Simulation summary

- monoclinic Pt5Se4 (P2_1/c): GGA-PBEsol high-energy cut-off of the phonon spectrum 31 meV
- hexagonal YZnSn (P6_3/mmc): PBEsol + spin-orbit coupling high-energy cut-off of the phonon spectrum 27 meV
- trigonal InSiTe3 (P-31m), holes in the valence band: PBEsol on HSE06 bands + spin-orbit coupling high-energy cut-off of the phonon spectrum 60 meV
- rhombohedral La3MgNi8 (R3m): r²SCAN high-energy cut-off of the phonon spectrum 31 meV